{"formula": "Ag2Sc2ZrS6", "sg": "P-31m", "xc": "DFT-r2SCAN", "remark": "without LO-TO splitting", "maximum zone-center phonon frequency (no LO-TO splitting) [cm⁻¹]": 333}
{"formula": "Mg0.625Hg0.375Te/Mg0.3125Cd0.6875Te heterojunction on Mg0.625Hg0.375Te(001)", "xc": "HSE06 with spin–orbit coupling", "electron barrier from the first layer into the second layer [eV]": 0.280, "hole barrier from the first layer into the second layer [eV]": 0.009, "calculated energy gap of the first layer [eV]": 1.455, "calculated energy gap of the second layer [eV]": 1.744}
{"formula": "InGa5As4", "sg": "R3m", "xc": "HSE06 with spin–orbit coupling", "300 K thermoelectric power (TEP) without doping [μV K⁻¹]": 0, "900 K thermoelectric power (TEP) without doping [μV K⁻¹]": -1}
{"formula": "TiTaO4", "sg": "P2_1/c", "xc": "r²SCAN+U", "distance to the convex hull [meV per atom]": 0.0, "ρ_calc [g/cm3]": 7.09, "E_form (SOC) [eV atom⁻¹]": -3.233}
{"formula": "Sc4Bi2AsSe", "sg": "P2/m", "xc": "DFT-r2SCAN", "n(Sc 3d) per atom summed over filled states": 1.8, "DOS-weighted average of E − EF over occupied Sc 3d states [eV]": -2.69, "n(Bi 6s) per atom summed over filled states": 1.7, "DOS-weighted average of E − EF over occupied Bi 6s states [eV]": -11.25, "n(Bi 6p) per atom summed over filled states": 3.9, "DOS-weighted average of E − EF over occupied Bi 6p states [eV]": -2.70}
{"formula": "Ge0.27As0.2Te0.53 glass", "xc": "r²SCAN with HSE06's shift", "remark": "a learned potential made the glass; this method failed a lab check: Tauc gap, between like materials", "calculated band gap energy by the Tauc method [eV]": 0.523}
{"formula": "Si-H-C glass (25 at.% H and 11 at.% C, balance Si, 2.160 g/cc)", "xc": "r²SCAN+rVV10", "remark": "a learned potential made the glass; the alloy has partly unmixed", "average Born effective charge of C [e]": -1.16, "average Born effective charge of H [e]": -0.18, "average Born effective charge of Si [e]": 0.27}
{"formula": "Ca2Ni3RhP4", "sg": "P-4m2", "xc": "DFT-r2SCAN", "plasma energy [eV]": 3.47, "rms Fermi velocity ⟨v_F²⟩^(1/2) [×10⁵ m/s]": 3.56, "product of resistivity and mean free path [×10⁻¹⁶ Ω m²]": 17.0, "lowest Drude plasma frequency [eV]": 2.51, "maximum plasma frequency [eV]": 3.87, "resistivity–mean free path product along the best axis [×10⁻¹⁶ Ω m²]": 13.6}
{"formula": "Sc5Ti6B10C6", "sg": "P-3m1", "case": "partner: Cu(001)", "xc": "r²SCAN+rVV10", "work of adhesion to Cu(001) (r2SCAN+rVV10) [J/m²]": 4.70}
{"formula": "Hf0.7Ta0.3O2.15 glass", "xc": "r²SCAN+rVV10", "remark": "a learned potential made the glass", "specific heat capacity in the harmonic approximation at 500 K [J/(g K)]": 0.326, "specific heat capacity in the harmonic approximation at 600 K [J/(g K)]": 0.338}
{"formula": "InGa2Sb3", "sg": "Cc", "case": "p-type carriers", "xc": "r²SCAN with spin–orbit coupling", "remark": "The undoped crystal's own electrons and holes change the coefficient by 10 μV/K or more up to 10¹⁸ per cm³ at 300 K, up to 10¹⁹ at 600 K and up to 10¹⁹ at 900 K, and the second set's often at heavier doping and lower temperature too. Those values, of which some even have their sign reversed, hang on the gap, and on giving electrons and holes the same relaxation time. r2SCAN usually makes a gap too narrow. HSE06 gives these bands a gap of 0.40 eV", "thermopower S with 1e+18 carriers/cm³ at 600 K [μV K⁻¹]": -13, "thermopower S with 1e+19 carriers/cm³ at 600 K [μV K⁻¹]": 262, "thermopower S with 1e+20 carriers/cm³ at 600 K [μV K⁻¹]": 126}
{"formula": "MgIn5", "sg": "I4/mcm", "xc": "r²SCAN+rVV10", "volume per atom [Å³ per atom]": 25.6}
{"formula": "Y2Fe2CSi2", "sg": "C2/m", "case": "at 1.5 GPa", "xc": "DFT-HSE06", "wavenumber of the lowest-lying optical phonon at the Brillouin zone centre (negative if imaginary) [cm⁻¹]": 159.4}
{"formula": "BiRhO3", "sg": "Cmcm", "xc": "SCAN", "total magnetic moment per atom [μB/atom]": 0.00}
{"formula": "Bi7IrBr12", "sg": "R-3m", "case": "iridium-193 Mössbauer spectra", "xc": "r²SCAN+rVV10", "δIS (Ir, rel. to Ir metal) [mm/s]": -0.20}
{"formula": "Ba6AuN2", "sg": "C2/m", "xc": "r²SCAN+rVV10", "EFG Vzz (N) [×10²¹ V/m²]": 1.09, "quadrupole asymmetry parameter for nitrogen": 0.76, "magnitude of the N quadrupole coupling constant [MHz]": 0.539, "highest pure quadrupole resonance frequency of nitrogen [MHz]": 0.507}
{"formula": "VTc2Se4", "sg": "P1", "xc": "DFT-r2SCAN", "nearest-neighbour V–Se distance [Å]": 2.44, "nearest-neighbour Tc–Se distance [Å]": 2.48}
{"formula": "MgPb3Sn2Se6", "sg": "P3m1", "xc": "vdW-DF2", "remark": "doubtful", "me* [m₀]": 0.24}
{"formula": "Cu2CdPbS2Se2", "sg": "Fmm2", "xc": "DFT-PBEsol", "formation energy per atom [eV atom⁻¹]": -0.30}
{"formula": "CsRbSiO3", "sg": "C2/m", "case": "(11-1) surface", "xc": "DFT-r2SCAN", "surface energy [J/m²]": 0.22}
{"formula": "LaGaBiSb", "sg": "C2221", "xc": "DFT-HSE06", "calculated band-gap energy (incl. SOC) [eV]": 0.00}
{"formula": "Zr2AlSi2", "sg": "Immm", "xc": "DFT-r2SCAN", "plasma energy [eV]": 4.14, "rms Fermi velocity ⟨v_F²⟩^(1/2) [×10⁵ m/s]": 5.21, "product of resistivity and mean free path [×10⁻¹⁶ Ω m²]": 16.4, "lowest Drude plasma frequency [eV]": 3.46, "maximum plasma frequency [eV]": 4.59, "resistivity–mean free path product along the best axis [×10⁻¹⁶ Ω m²]": 14.5}
{"formula": "antimony monoiodide", "sg": "C2/m", "xc": "optB86b-vdW", "binding energy Eb between chains [meV/Å]": 298, "energy of the isolated chain relative to the most stable bulk phase [meV/Å]": 358}
{"formula": "V2Pt6B", "sg": "Fm-3m", "xc": "DFT-r2SCAN", "volume per atom [Å³ per atom]": 14.5}